Calculated properties

Ca2GeAsCl5 [P3m1]; r²SCAN+rVV10 (remark: or more); heaviest principal electron mass: 50 m0; largest principal effective mass of holes: 50 m0
InSn2Br5 [I4/mcm]; r²SCAN+rVV10 (remark: or more); heaviest principal electron mass: 50 m0
HfNBr [Pmmn]; a calculation of effective masses (r²SCAN on HSE06+D3's structure, without spin-orbit coupling) (remark: or more); heaviest principal electron mass: 50 m0
orthorhombic Pb₂InNb₃O₁₀ [Pmc2₁]; r²SCAN (remark: or more); heaviest principal electron mass: 50 m0; largest principal effective mass of holes: 50 m0
CsBiMo2O8 [Pccm]; r²SCAN (remark: or more); heaviest principal electron mass: 50 m0; largest principal effective mass of holes: 50 m0
ScOI [Pmmn]; r²SCAN+D4 (remark: or more); heaviest principal electron mass: 50 m0; largest principal effective mass of holes: 50 m0
BiI2Cl [Imm2]; r²SCAN (remark: or more); heaviest principal electron mass: 50 m0
Ruddlesden–Popper NaLaTiO₄; a calculation of effective masses (r²SCAN on HSE06's structure, without spin-orbit coupling) (remark: or more); heaviest principal electron mass: 50 m0; largest principal effective mass of holes: 50 m0
monoclinic ZrBrCl₄ [C2]; r²SCAN (remark: or more); heaviest principal electron mass: 50 m0
trigonal Si₄CH₃Cl [P3]; a calculation of effective masses (r²SCAN on HSE06+D3's structure, without spin-orbit coupling) (remark: or more); heaviest principal electron mass: 50 m0
Zr2N2ICl [R3m]; r²SCAN+rVV10 (remark: or more); heaviest principal electron mass: 50 m0; largest principal effective mass of holes: 50 m0